With r²SCAN+rVV10 shifted to the HSE06 gap, we obtain for K3HPo (Pm-3m) an absorption threshold for vertical transitions at α = 10 μm⁻¹ of 3.63 eV, a direct optical absorption coefficient α at λ = 589 nm of 0.00 per μm and a theoretical maximum power conversion efficiency of a 0.5 μm thick solar cell from direct absorption of 1.8 %. Calculations on BiCd2O2(AsO4) (Cmc21) with r²SCAN yield a hole mass parallel to the c-axis of 1.7 mₑ, a b-axis hole effective mass of 8.2 mₑ and an effective hole mass parallel to a of 37 mₑ. Calculations on WSI (F-43m) with r²SCAN yield a splitting of the top two valence bands of 0.00 eV. Calculations on Al on Mg's site in Mg2SiSe4 (Pnma) (site 4a at 0 0 0, in the growth that favours it most) with r²SCAN with HSE06 band edges (remark: further charges may be stable) yield a defect formation energy at the valence band maximum (q = +1) of -0.96 eV, a defect formation energy at the valence band maximum (q = -1) of 4.73 eV, a defect formation energy at the valence band maximum (q = -2) of 8.18 eV and a defect formation energy at the valence band maximum (q = -3) of 11.54 eV.